[r2SCAN+rVV10] amorphous Al14.2Ba12.6La11.7Si3.3O58.2 (remark: a learned potential made the glass): c_v (harmonic, 500 K) = 0.464 J/g·K, c_v (harmonic, 600 K) = 0.480 J/g·K
[r2SCAN+rVV10] amorphous GaAsSe (atomic ratio Ga:As:Se = 12:33:55) (remark: a learned potential made the glass): c_v (harmonic, 500 K) = 0.320 J/g·K, c_v (harmonic, 600 K) = 0.322 J/g·K
[r2SCAN+rVV10] amorphous SnGeTe (atomic ratio Sn:Ge:Te = 12:22:66) (remark: a learned potential made the glass): c_v (harmonic, 500 K) = 0.216 J/g·K, c_v (harmonic, 600 K) = 0.217 J/g·K
[r2SCAN+rVV10] amorphous Al20.6Hf12.5Ti3.7O63.2 (remark: a learned potential made the glass): c_v (harmonic, 100 K) = 0.147 J/g·K, c_v (harmonic, 150 K) = 0.241 J/g·K, c_v (harmonic, 200 K) = 0.322 J/g·K, c_v (harmonic, 250 K) = 0.386 J/g·K, c_v (harmonic, 300 K) = 0.435 J/g·K, c_v (harmonic, 400 K) = 0.501 J/g·K
[r2SCAN+rVV10] amorphous Sn19.6In7Si5.3Ga3.2O65 (remark: a learned potential made the glass): c_v (harmonic, 500 K) = 0.481 J/g·K, c_v (harmonic, 600 K) = 0.499 J/g·K
[r2SCAN+rVV10] amorphous Zn18.5Si11.1W7.4O63 (remark: a learned potential made the glass): c_v (harmonic, 100 K) = 0.208 J/g·K, c_v (harmonic, 150 K) = 0.294 J/g·K, c_v (harmonic, 200 K) = 0.361 J/g·K, c_v (harmonic, 250 K) = 0.412 J/g·K, c_v (harmonic, 300 K) = 0.453 J/g·K, c_v (harmonic, 400 K) = 0.511 J/g·K
[r2SCAN+rVV10] amorphous Ti16.3Zr11.4Ta4.9O67.5 (remark: a learned potential made the glass): c_v (harmonic, 500 K) = 0.581 J/g·K, c_v (harmonic, 600 K) = 0.602 J/g·K
[r2SCAN+rVV10] amorphous Hf25.3Ti8O66.7 (remark: a learned potential made the glass): c_v (harmonic, 100 K) = 0.127 J/g·K, c_v (harmonic, 150 K) = 0.193 J/g·K, c_v (harmonic, 200 K) = 0.245 J/g·K, c_v (harmonic, 250 K) = 0.284 J/g·K, c_v (harmonic, 300 K) = 0.313 J/g·K, c_v (harmonic, 400 K) = 0.350 J/g·K